Within optB88-vdW, HfScW2V2 (space group Imm2) is found to have a unit cell volume (Z = 2) of 207.8 Å³. Within TM, PtV (space group P4/mmm) is found to have a conventional cell volume (Z = 1) of 27.78 Å³. Within SCAN+rVV10, SiSe2 (space group C222) is found to have a unit cell volume of 149.1 Å³ and a number of formula units Z of 2. C2SiTi (space group P3m1) was studied in r2SCAN, where its unit cell volume (12 atoms) equals 140.3 Å³. O1-CoO2 (space group P-3m1) was studied in r2SCAN+U, where its volume of the unit cell equals 31.44 Å³, its number of formula units Z equals 1 and its volume per atom equals 10.48 Å³. AlTaO4 (space group P2/c) was studied in r2SCAN, where its unit cell volume (Z = 2) equals 120.5 Å³. AgCuS (space group Cmcm) was studied in PET-OMat-S (machine-learned potential), where its conventional cell volume equals 227.0 Å³, its number of formula units Z equals 4 and its volume per atom equals 18.91 Å³. CoSiW2 (space group F-43m) was studied in RPBE, where its cell volume equals 226.6 Å³ and its number of formula units Z equals 4.